Formula & Symmetry & Functional & Result \\
\hline
Sr$_{5}$Sn$_{2}$Te$_{2}$ & Cmce, #64 & r2SCAN+rVV10 shifted to the HSE06 gap & real part of the refractive index for E ∥ a at 589 nm 3.59; refractive index for 589 nm light polarised parallel to the b-axis 5.85; refractive index n in the crystallographic c direction at λ = 589 nm 6.03 \\
VTc2O8 & C2/m & r2SCAN+rVV10 shifted to the HSE06 gap & principal refractive index at 589 nm (axis close to the bc-plane normal) 1.05; refractive index for 589 nm light polarised parallel to the b-axis 0.77; index of refraction at 589 nm for light polarized 10° from the c-axis 3.19 \\
Ba6Bi3Sb & P21/c & r2SCAN+rVV10 shifted to the HSE06 gap & refractive index for 589 nm light polarised parallel to the b-axis 3.58; refractive index at 589 nm for light polarized at 7° to a 3.60; refractive index (589 nm, nearly ⊥ ab plane) 3.95 \\
C11H17NO2 & P21 & r2SCAN+rVV10 shifted to the HSE06 gap & refractive index at 589 nm for light polarized at 20° to a 1.62; refractive index for 589 nm light polarised parallel to the b-axis 1.70; index of refraction at 589 nm for light polarized 25° from the c-axis 1.78 \\